r2SCAN predicts that Hf2Cu2Be15 in R-3m, No. 166 has a DOS at the Fermi level (SOC included) of 0.21 per eV per atom and an atomization energy per atom with SOC of 4.28 eV/atom.

r2SCAN gives Y3Pd3Ga2 in Cmcm a bulk resistivity times mean free path along the axis where the product is largest of 27.1 ×10⁻¹⁶ Ω m².

r²SCAN+U gives CrSnO4 in P2_1/c, No. 14 a conduction-band effective mass of 2.00 m_e.

HSE06 with spin–orbit coupling gives n-type conduction in CaAlB3O7 in Cmme, No. 67 a (S²σ/τ)_max at T = 300 K of 3.7 ×10¹⁰ W/(m K² s), a (S²σ/τ)_max at T = 600 K of 10 ×10¹⁰ W/(m K² s) and a (S²σ/τ)_max at T = 900 K of 19 ×10¹⁰ W/(m K² s).

r²SCAN+rVV10 with HSE06 band edges predicts that SnSe on MoSi2N4 has a CBO (top layer − the bottom layer) of 0.484 eV.

r2SCAN gives FeNb4S8 in P6_3/mmc, No. 194 a Fe-site Vzz of -6.63 ×10²¹ V/m² and a Fe-site field-gradient asymmetry parameter of 0.05.

r2SCAN gives Cd2ZnS3 in Imm2, No. 44 a bandgap pressure coefficient αP of 40.0 meV/GPa, a theoretical derivative of the band gap with respect to ln V of -2.63 eV, a theoretical dE_g^dir/d ln V of -2.63 eV and a bulk modulus of 65.6 GPa.

r²SCAN+rVV10 gives C8H9BO5 in P-1, No. 2 a hole effective mass along [100] of 1.2 m_e and a m* of holes at 9° from the normal to (001) of 16 m_e.

r2SCAN predicts that HfPd4Al3 in R-3m, No. 166 has a C_abs/V of a small sphere in water (400–700 nm) of 21 μm²/μm³ and a C_abs/V of a small sphere in water (700–1350 nm) of 7.5 μm²/μm³.

r2SCAN predicts that Li2Mg2US6 in C2/m, No. 12 has a shortest U–S distance of 2.54 Å, a shortest Mg–S distance of 2.58 Å and a shortest Li–S distance of 2.63 Å.

HSE06 predicts that V2O3F3 in P1, No. 1 has a theoretical band gap of 2.83 eV.

r²SCAN+rVV10 predicts that a Pt(111)/Rb2TeCl6(111) junction has a closest atomic contact across the interface of 2.67 Å and an interfacial dipole energy of 1.28 eV.

r2SCAN predicts that the (010) surface of ZnBeGaPN4 in Pc has a surface energy γ of 1.56 J m⁻².

r2SCAN gives Li3Tm2ScSe6 in C2/m, No. 12 an electron effective mass along b of 0.46 m_e, an electron effective mass at 9° from the a axis of 0.51 m_e and an effective electron mass at 9° to the ab-plane normal of 0.71 m_e.

r2SCAN predicts that KMnIrP2 in I-4m2, No. 119 has a DOS at the Fermi level (SOC included) of 0.28 per eV per atom and an atomization energy per atom with SOC of 4.11 eV/atom.

r2SCAN gives SrNiOS in P4/nmm, No. 129 (evaluated at temperature T = 300 K) a v_median of heat carriers along the axis of largest κ of 2.7 km s⁻¹ and a median lifetime of the phonons responsible for heat conduction along the easiest heat-flow direction of 4.5 ps.